| crystal | space group | theory | result |
|---|---|---|---|
| In3GaSn | P21/m | r²SCAN | unit-cell volume (10 atoms) 253.9 Å³ |
| Ag3FrP2Rb2 | R-3m | PET-MAD-S 1.6 (machine-learned potential) | volume of the unit cell (hexagonal axes, 24 atoms) 727.7 Å³ |
| rhenium monoxide | Pm-3m | PBE | cell volume V 68.88 Å³; number of formula units Z 3 |
| Ge2CO2 | I-4m2 | PBE+D3(BJ) | unit cell volume (10 atoms) 121.6 Å³ |